First-principles data

Compound & Space group & Theory & Result \\
\hline
Ba2InO3F & P4/nmm & hybrid DFT (HSE06) & cell volume 242.8 Å³; number of atoms in the cell 14 \\
LaGeBO5 & P3_1 & DFT (r2SCAN) & volume of the unit cell (24 atoms) 292.8 Å³; volume per atom 12.20 Å³ \\
RhTeI & R3m & HSE06+D3 & unit cell volume (hexagonal axes, Z = 3) 232.3 Å³ \\
Ba2Pd & Pnma & DFT (r2SCAN) & cell volume V (12 atoms) 519.6 Å³ \\
Pt2CuGa & P4/mmm & hybrid DFT (HSE06) & unit-cell volume (4 atoms) 56.03 Å³; volume per atom 14.01 Å³ \\
Ti2NbVO8 & Pmmm & DFT-PBEsol & volume of the conventional unit cell (12 atoms) 127.0 Å³ \\
HfTaTiO6 & Imm2 & DFT (r2SCAN) & volume of the unit cell (Z = 2) 182.7 Å³; volume per atom 10.15 Å³ \\
AgGaIBr3 & P1 & r2SCAN+rVV10 & cell volume 197.9 Å³; number of formula units Z 1 \\
Hf2RhCu & P4/mmm & DFT (r2SCAN) & conventional cell volume (4 atoms) 67.83 Å³ \\
Zr4Ga2S & C2/m & PET-OMat-S (machine-learned potential) & volume of the conventional unit cell (Z = 2) 275.0 Å³; volume per atom 19.64 Å³ \\
PSeO & I4/mmm & DFT-PBEsol & cell volume V 175.1 Å³; number of formula units Z 4 \\
Y2NiSn3 & Cm & DFT (r2SCAN) & unit-cell volume 278.6 Å³; number of atoms in the cell 12 \\